* cubic VTi7N8 (Fm-3m): r2SCAN magnetic moment 1.14 μB/formula unit
* tetragonal AlLiSe2 (I-42d): r2SCANh total spin moment 0.00 μB per formula unit
* monoclinic Y3S4 (C2/m): r2SCAN+rVV10 net magnetic moment 0.00 μB per formula unit
* monoclinic Be2B5C5 (P21/m): r2SCAN total spin moment 0.00 μB/formula unit
* monoclinic Li5SbO5 (C2/c): r2SCAN net magnetic moment 0.00 μB per formula unit
* tetrahedrite-type Cu12Sb4Se13: r2SCAN (remark: the magnetic order is undecided) magnetic moment per formula unit 1.87 μB
* monoclinic NpAg3Li2S6 (C2/m): r2SCAN total magnetic moment 0.00 μB/formula unit
* tetragonal CoRu3MoTi3 (P4mm): HSE06 (remark: another spin order may be lower) net moment per formula unit 2.32 μB
* cubic MnZrSrBaO6 (F-43m): HSE06 (remark: not the ground state) magnetic moment 3.0 μB/formula unit
* KNi2P2 (I4/mmm): r2SCAN+rVV10 total magnetic moment 0.00 μB per formula unit
* Pd3CoPtNi7 (Pmm2): PBEsol (remark: another spin order may be lower) net moment 7.94 μB/formula unit
* tetragonal Al2Co3Si (P4/mmm): r2SCAN total spin moment 1.36 μB per formula unit
* trigonal MnZnN2 (P3m1): r2SCAN magnetic moment 0.00 μB per formula unit
* L21 MnRu2Ge: revPBE+D3 (remark: in its own antiferromagnetic order) total magnetic moment 0.00 μB per formula unit
* orthorhombic Sr2SbF (Cmcm): r2SCAN total magnetic moment 0.00 μB per formula unit
* Cd2Sc2O5 (Pmn21): r2SCAN net moment 0.00 μB/formula unit